Within GGA-PBEsol, W₃Rh (Immm) is found to have a cell volume per atom of 15 Å³ per atom.

CaNi₃Sn₂ (P6₃/mmc) was studied in r²SCAN, where its nickel 3d occupation number per atom equals 9.0, its occupied Ni 3d band centre relative to E_F equals -1.69 eV, its tin 5s occupation number per atom equals 1.6, its occupied Sn 5s band centre relative to E_F equals -7.86 eV, its tin 5p occupation number per atom equals 3.3 and its occupied Sn 5p band centre relative to E_F equals -3.05 eV.

Heusler Li₂CaSn was studied in r²SCAN, where its shear modulus equals 31 GPa and its Young's modulus equals 72 GPa.

MnNi₆Rh₂ (C2/m) was studied in r²SCAN, where its main component V_zz of the EFG tensor at Mn equals 1.19 ×10²¹ V/m², its EFG asymmetry parameter η at the Mn site equals 0.64, its Mn quadrupolar coupling constant C_Q (absolute value) equals 9.46 MHz, its highest Mn NQR frequency equals 2.65 MHz, its main component V_zz of the EFG tensor at Rh equals -2.24 ×10²¹ V/m² and its EFG asymmetry parameter η at the Rh site equals 0.34.

MnV(PO₄)₂F₂ (P-1) (600 K) was studied in r2SCAN+U, where its κ_L along a in a single 100 nm grain equals 3.5 W/m-K, its b-axis lattice thermal conductivity of a single 100 nm grain equals 3.1 W/m-K and its lattice thermal conductivity along the c axis within a single 100 nm grain equals 3.2 W/m-K.

Within r²SCAN, RePO₅ (C2/c) is found to have an elastic stiffness constant C44 of 61.1 GPa, an elastic stiffness constant C55 of 39.3 GPa, an elastic stiffness constant C66 of 39.4 GPa, an elastic stiffness constant C15 of 2.1 GPa, an elastic stiffness constant C25 of -1.6 GPa and an elastic stiffness constant C35 of -1.2 GPa.

Within PET-OMat-S (machine-learned potential), TaFeNi₂ (Amm2) is found to have a compression modulus of 200 GPa.

YSb3Se6 (Pmn21) was studied in r²SCAN, where its cell volume per atom equals 28 Å³ per atom.

Within r²SCAN, In₂Ga₃P₃S₃ (Pmm2) is found to have an average phonon frequency of the In atoms of 123 cm^-1, an average phonon frequency of the Ga atoms of 179 cm^-1, an average phonon frequency of the P atoms of 315 cm^-1 and an average phonon frequency of the S atoms of 242 cm^-1.

Electrons trapped by the film itself in amorphous MgAl2O4 was studied in HSE (remark: this method missed its lab check; a learned potential made the glass), where its SD of vertical charge transition level from E_VBM across defect sites (q: -1 → 0) equals 0.24 eV and its SD of vertical charge transition level from E_VBM across defect sites (q: -2 → -1) equals 0.41 eV.

H in an interstitial position (Hᵢ) in In₆TeO₁₂ (R-3) (in the growth environment that most promotes this defect) was studied in r2SCAN with HSE06 band edges, where its formation energy E_f of the defect with charge +1 for a Fermi level at the top of the valence band equals -1.83 eV and its formation energy E_f of the defect with charge 0 for a Fermi level at the top of the valence band equals 1.02 eV.

Er₂Mg₂Ru (I4/mmm) was studied in r²SCAN, where its ρ_a(300 K) equals 13 μΩ·cm and its ρ_c(300 K) equals 9.2 μΩ·cm.